DFT results

Q: What does r²SCAN+rVV10 give for CeSb3S6 [P21/m]?
A: The formation energy per atom is -0.84 eV per atom.

Q: What does PET-OMAD-S (machine-learned potential) give for Pb3Hg3SeTeS4 [Cm]?
A: The transverse elastic wave velocity in the polycrystal is 1.004 km s⁻¹ and the elastic Debye temperature θD is 110.8 K.

Task: estimate the r²SCAN result for Tb2Os2Al intermetallic [Immm].
Answer: density ρ 11.71 g/cc, E_compound − E_competing phases 14 meV per atom and N(EF) 0.74 per eV per atom

Task: estimate the r²SCAN result for Er3CuSnS7 [P63].
Answer: number of 5d electrons per erbium atom in filled states 1.8, number of 3d electrons per copper atom in filled states 9.7, DOS-weighted average of E − E_VBM over occupied Cu 3d states -1.75 eV, number of 5s electrons per tin atom in filled states 1.2, DOS-weighted average of E − E_VBM over occupied Sn 5s states -8.71 eV and number of 5p electrons per tin atom in filled states 1.9

Task: estimate the HSE06 result for claudetite II (As2O3) [P21/c].
Answer: ε∞ 3.53, optical refractive index 1.88, refractive index anisotropy (Δn) 0.177, sub-bandgap reflectance 0.093 and electronic contribution to the polarizability 8.73 Å³ per formula unit
When it is measured, the refractive index is 1.92 (claudetite) and the size of the birefringence is 0.14 (claudetite, greatest minus least index).

Q: What does r²SCAN+rVV10 give for RbBiCdTe3 [P21/m]?
A: The energy above the convex hull is 5 meV per atom, the cohesive energy is 2.69 eV per atom, the density ρ is 5.81 g/cc and the formation energy with SOC is -0.611 eV per atom.

Task: estimate the r²SCAN+rVV10 result for Ccce AuSn4(010) on P42/mnm ZnF2(110) (remark: this method failed a lab check: work of separation).
Answer: work of separation 0.49 J/m²

Task: estimate the r²SCAN+rVV10 result for C4H10HgS2 [C2/c].
Answer: formation energy per atom -0.16 eV per atom

Q: What does r²SCAN+U+rVV10 shifted to the HSE06 gap give for TlNiInBr6 (thallium nickel indium bromide) [P312]?
A: The n(E ⊥ c) at 589 nm is 2.09 and the refractive index along the c axis at 589 nm is 2.10.

Q: What does r²SCAN give for Y6IrO12 [R-3]?
A: The ω_max is 713 cm^-1, the mean vibrational frequency is 334 cm^-1, the Debye temperature from the mean phonon frequency is 641 K, the maximum phonon gap is 20 cm^-1, the energy of zero-point lattice vibrations is 62.1 meV per atom and the cV(298 K) is 0.408 J/g·K.

Task: estimate the r²SCAN with HSE06 band edges result for Na vacancy in Na2Ba2UO2S4 [P-1] (remark: further charges may be stable).
Answer: E_ZPL (electron capture, initial charge 0) 1.92 eV, relaxation energy E_rel (electron capture, initial charge 0) 0.66 eV, mean phonon energy Eph for capture of an electron by the 0 charge state 28 meV, lower bound on the electron–phonon coupling strength (Huang–Rhys S) for electron capture at defect charge 0 23.1, classical barrier for nonradiative electron capture in the 0 charge state 0.61 eV and PL peak position for radiative electron capture by the 0 charge state 1.26 eV

Q: What does HSEsol give for MgHgSn2P4 [I-4]?
A: The cell volume per atom is 24.5 Å³/atom.

Task: estimate the revPBE+D3 result for BaCrO4 [Pnma].
Answer: bulk modulus 45 GPa
Measurements on it find a bulk modulus of 53 GPa.

Q: What does r²SCAN+rVV10 give for Al-ended 211 MAX-structured Ti2AlN(0001) covered by Cu(111)?
A: The work of separation is 3.39 J/m², the Wad (capped at 2γ_metal) is 3.39 J/m², the wetting angle is 34.2 degrees and the separation between the metal and substrate slabs is 2.11 Å.

Task: estimate the r²SCAN result for the (10-12) surface of BaGe3 (barium germanide) [P63/mmc].
Answer: work function 3.56 eV

Q: What does r²SCAN give for Cs2AcLaSe4 [P2/m]?
A: The cell volume per atom is 37.8 Å³/atom.

Task: estimate the r²SCAN result for Zr2Fe2Co15 intermetallic [R-3m].
Answer: Zr 4d PDOS at EF (states/eV/Zr atom) 0.76, Fe 3d PDOS at EF (states/eV/Fe atom) 0.49 and Co 3d PDOS at EF (states/eV/Co atom) 0.68

Q: What does r²SCAN give for SrCa2Ga6 [P6/mmm]?
A: The shear modulus is 36.4 GPa, the Young's modulus of elasticity is 88.0 GPa, the ν is 0.21, the density ρ is 4.53 g/cc, the bulk modulus of elasticity is 47.8 GPa and the A^U is 0.59.

Q: What does r²SCAN with spin–orbit coupling give for ordered Hg0.5Cd0.5Te [Cm] (remark: The undoped crystal's own electrons and holes change the coefficient by 10 μV/K or more up to 10¹⁸ per cm³ at 300 K, up to 10¹⁹ at 600 K and up to 10²⁰ at 900 K, and the second set's often at heavier doping and lower temperature too. Those values, of which some even have their sign reversed, hang on the gap, and on giving electrons and holes the same relaxation time. r2SCAN usually makes a gap too narrow. HSE06 gives these bands a gap of 0.45 eV)?
A: The intrinsic thermopower along the third most conductive direction at 300 K is -178 μV K⁻¹, the intrinsic thermopower along the third most conductive direction at 600 K is -114 μV K⁻¹ and the intrinsic thermopower along the third most conductive direction at 900 K is -94 μV K⁻¹.

Q: What does r²SCAN+U give for RaMn(CO3)F2 [P63/m]?
A: The mean Bader effective charge QB of Ra is 1.76 e, the mean Bader effective charge QB of Mn is 1.58 e, the mean Bader effective charge QB of C is 2.37 e, the mean Bader effective charge QB of O is -1.34 e and the mean Bader effective charge QB of F is -0.85 e.

Task: estimate the r²SCAN+D3(BJ)-ATM result for Ba3As2O8 [R-3m].
Answer: ⟨ε∞⟩ 3.289, n_avg (long-wavelength limit, mean over directions) 1.814 and optical anisotropy Δn (ne − no) 0.017

Task: estimate the r²SCAN result for Sc3MgZr4 intermetallic [P-1].
Answer: intraband plasma frequency 2.02 eV, rms Fermi velocity ⟨v_F²⟩^(1/2) 1.82 ×10⁵ m/s, product of resistivity and mean free path 24.0 ×10⁻¹⁶ Ω m², smallest intraband plasma frequency 1.72 eV, ωp,max 2.31 eV and resistivity–mean free path product along the best axis 19.4 ×10⁻¹⁶ Ω m²

Task: estimate the HSE06 result for Ni2Pd [Immm].
Answer: theoretical band-gap energy 0.00 eV

Task: estimate the r²SCAN result for TlNiPaS3 (thallium nickel protactinium sulfide) [Cmcm].
Answer: electron density-of-states effective mass 13 m_e, Nc at 300 K 1.2e+21 cm^-3, CB1–CB2 separation 0.00 eV, mh* 3.6 m_e, mh* (DOS) 7.2 m_e and NV (300 K) 4.9e+20 cm^-3